Formula; Symmetry; System; Method; r2SCAN-calculated hydrogen adsorption energy ΔE_H [eV]; ΔE_ads(CH₃) at the r²SCAN level [eV]; r2SCAN adsorption energy of H relative to that of CH₃ [eV]
Fe7Al3; C2/m; (510) surface; r2SCAN; -0.94; 0.11; -1.05